First-principles data

Formula & Symmetry & Theory & Result \\
\hline
CsCl-type AuLi & - & RPBE & cell volume (Z = 1) 32.14 Å³ \\
Al$_6$As$_5$Sb & C222 & PET-OMAD-S+D3(BJ) (machine-learned potential) & cell volume (Z = 2) 555.8 Å³ \\
S$_4$TeZn$_5$ & R3m & DFT (PBE) & cell volume (hexagonal axes) 674.4 Å³; number of formula units Z 3 \\
Al4SeS5 & P1 & PET-OMAD-S+D3(BJ) (machine-learned potential) & cell volume 207.8 Å³; number of formula units Z 1; volume per atom 20.78 Å³ \\
AsBiFr$_4$Sb$_4$ & Fmm2 & r2SCAN meta-GGA & cell volume (Z = 4) 2054 Å³ \\
Cu$_2$S$_3$SiTeZn & Cm & HSE06 hybrid DFT & cell volume (Z = 2) 323.4 Å³; volume per atom 20.21 Å³ \\
Mg$_2$NiSi & P6$_3$/mmc & r2SCAN meta-GGA & cell volume (Z = 2) 128.7 Å³ \\
Ba2PbAs2O8 & P1 & SevenNet-0 (machine-learned potential) & cell volume 219.7 Å³; number of atoms in the cell 13; volume per atom 16.90 Å³ \\
Ac$_2$GeTe$_7$ & Cmm2 & r2SCAN+D4 & cell volume (20 atoms) 669.2 Å³ \\
La$_3$Mg$_4$Sr & P4/mmm & HISS & cell volume (Z = 1) 265.2 Å³ \\
BiO$_5$RhZn$_2$ & Cmmm & r2SCAN+rVV10 & cell volume 443.2 Å³; number of atoms in the cell 36; volume per atom 12.31 Å³ \\
MgHgSe2 & I-42d & PET-OMat-S (machine-learned potential) & cell volume 460.4 Å³; number of formula units Z 4; volume per atom 28.77 Å³ \\